Calculated properties

| Formula | Symmetry | Theory | Electric field gradient V_zz at the Cl site [10²¹ V/m²] | η_Q(Cl) | ³⁵Cl NQR frequency [MHz] | C_Q(³⁵Cl) [MHz] |
|---|---|---|---|---|---|---|
| Ag3IBr3Cl | Aem2 | r2SCAN+rVV10 | 38.89 | 0.04 | 38.43 | 76.83 |
| NO₂Cl (nitryl chloride) | P2₁ | r2SCAN | 42.83 | 0.12 | 42.40 | 84.60 |
| Rb₂Hg₂PdCl₈ | C2/m | r2SCAN+rVV10 | 21.11 | 0.15 | 20.93 | 41.70 |
| ICl₃ (iodine trichloride) | P1̄ | r2SCAN+D4 | 34.37 | 0.14 | 34.07 | 67.90 |